[r2SCAN+rVV10] Br2HTl in I4/mcm: energy above hull (E_hull) = 0.0 meV per atom, cohesive energy = 2.53 eV per atom, ρ = 5.65 g cm⁻³, spin-orbit-corrected formation energy per atom = -0.571 eV per atom
[r2SCAN+rVV10] FO7Sb5 in C2/m: energy above hull (E_hull) = 93 meV per atom, cohesive energy = 4.15 eV per atom, ρ = 5.55 g cm⁻³, spin-orbit-corrected formation energy per atom = -1.456 eV per atom